## Mg3Zn2O5 (R-3m)
WC results
volume of the unit cell (hexagonal axes, 30 atoms): 287.9 Å³

## radium vanadium selenide (Ra3V2Se8) (R-3m)
r2SCAN+rVV10 results
volume of the unit cell (hexagonal axes): 1193 Å³
number of formula units Z: 3
volume per atom: 30.58 Å³

## La8SiGe7 (Cm)
PBEsol results
volume of the unit cell: 826.6 Å³
number of atoms in the cell: 32
volume per atom: 25.83 Å³

## Hf-Nb-Au compound Hf3Nb3Au2 (R32)
WC results
volume of the unit cell (hexagonal axes): 445.5 Å³
number of formula units Z: 3

## Si3GeSn2 (Cm)
MACE-MPA-0 (machine-learned potential) results
volume of the unit cell: 609.1 Å³
number of formula units Z: 4
volume per atom: 25.38 Å³

## ZrSrSi2O7 (C2)
PET-OMAD-S (machine-learned potential) results
volume of the unit cell: 283.2 Å³
number of atoms in the cell: 22
volume per atom: 12.87 Å³

## Sb2Se (P-3m1)
r2SCAN+rVV10 results
volume of the unit cell (Z = 3): 261.1 Å³

## B2 PdZr (Pm-3m)
PBEsol results
volume of the unit cell (2 atoms): 36.24 Å³

## Nb2Ta2C3As2 (R-3m)
r2SCAN results
volume of the unit cell (hexagonal axes): 368.3 Å³
number of atoms in the cell: 27

## Hf2Zr2Hg2C3 (P-3m1)
r2SCAN results
volume of the unit cell (9 atoms): 143.5 Å³
volume per atom: 15.94 Å³

## barium zinc antimonide (BaZnSb2) (P4/nmm)
optB88-vdW results
volume of the unit cell (8 atoms): 252.2 Å³

## MgNbPd6 (P4/mmm)
r2SCAN results
volume of the unit cell: 121.7 Å³
number of formula units Z: 1

## NaTh2Ga2Ge2N2 (R-3m)
r2SCAN+rVV10 results
volume of the unit cell (hexagonal axes): 551.3 Å³
number of formula units Z: 3

## RbNaTl2Cl4 (P2/m)
r2SCAN+rVV10 results
volume of the unit cell (8 atoms): 243.4 Å³
volume per atom: 30.42 Å³

## La-Ru-Cu-Au compound La4RuCuAu2 (Pmm2)
PBEsol results
volume of the unit cell: 200.4 Å³
number of formula units Z: 1

## hafnium platinum nickel silicide (Hf3Pt2NiSi3) (Imm2)
PET-OMat-S (machine-learned potential) results
volume of the unit cell (Z = 2): 322.6 Å³
volume per atom: 17.92 Å³